First-principles data

Task: estimate the r2SCAN+rVV10 with HSE06 band edges result for Fm-3m Li₂S(111) on I222 Ag₂BaSnS₄(010).
Answer: valence offset (film less substrate) -0.147 eV and conduction offset (film less substrate) 2.86 eV

Q: What does r2SCAN give for the (100) surface of ScHfIr2 in I4/mmm (4.4 Å film)?
A: The surface energy is 1.85 J/m².

Task: estimate the r2SCAN+SOC result for NaCl-type ScSb (remark: The undoped crystal's own electrons and holes change the coefficient by 10 μV/K or more up to 10²¹ per cm³ at 300 K, up to 10²¹ at 600 K and up to 10²¹ at 900 K, and the second set's often at heavier doping and lower temperature too. Those values, of which some even have their sign reversed, hang on the overlap, and on giving electrons and holes the same relaxation time. r2SCAN can close a real gap. HSE06 gives these bands no gap).
Answer: undoped conductivity over relaxation time (300 K) 140 ×10¹⁸ per Ω m s, undoped conductivity over relaxation time (600 K) 140 ×10¹⁸ per Ω m s and undoped conductivity over relaxation time (900 K) 150 ×10¹⁸ per Ω m s

Q: What does r2SCAN with HSE06 band edges give for substitutional vanadium on the silicon site in alpha-Si₃N₄ (6c site (0.08, 0.51, 0), most favorable growth conditions for this defect)?
A: The formation energy with Fermi level at valence band top (charge +1) is -0.04 eV, the formation energy with Fermi level at valence band top (charge 0) is 1.77 eV, the formation energy with Fermi level at valence band top (charge -1) is 4.83 eV, the formation energy with Fermi level at valence band top (charge -2) is 10.57 eV and the formation energy with Fermi level at valence band top (charge -3) is 16.84 eV.

Q: What does r2SCAN give for Y₂(CN₂)₃(11-20) surface in R-3c (terminated by CN₂ (out of CN₄) over 2 N (out of CN₄) and 2 C)?
A: The surface energy is 0.73 J/m².

Task: estimate the r2SCAN result for CaCoGa6 in P4/mmm.
Answer: quadrupole coupling size (Co) 3.78 MHz and highest NQR line (Co) 0.811 MHz

Task: estimate the PBEsol result for Rb₃WO₃F₃ in R3 (shear strain of +4.5% between the [1-100] and [11-20] directions).
Answer: calculated band gap 4.54 eV

Q: What does r2SCAN give for orthorhombic SmF₃ (T = 300 K)?
A: The median free path (heat carriers) is 21 nm, the median speed (heat carriers) is 2.7 km/s and the median lifetime (heat carriers) is 7.0 ps.